First-principles data

BaSrSnO4 (space group Cmcm, #63); HSE06; volume of the unit cell: 436.0 Å³; number of atoms in the cell: 28
Ga3As2Sb (space group P31m, #157); PET-OMat-S+D3(BJ) (machine-learned potential); volume of the unit cell (Z = 2): 298.1 Å³; volume per atom: 24.84 Å³
MgIrAs2Se6 (space group P21, #4); r2SCAN+rVV10; volume of the unit cell (80 atoms): 1850 Å³; volume per atom: 23.12 Å³
Ba15Zr4Ti12GeO48 (space group Cm); HSE06; volume of the unit cell: 2136 Å³; number of formula units Z: 2
CoSn (space group P63/mmc, #194); PBE; volume of the unit cell: 70.10 Å³; number of formula units Z: 2
AlIn3O4F4 (space group P3m1, #156); r2SCAN; volume of the unit cell: 171.3 Å³; number of formula units Z: 1
Ba8Si3GeO16 (space group Pm); PBEsol; volume of the unit cell: 443.9 Å³; number of atoms in the cell: 28
HfZrPd4 (space group F-43m, #216); PBEsol; volume of the unit cell: 402.0 Å³; number of atoms in the cell: 24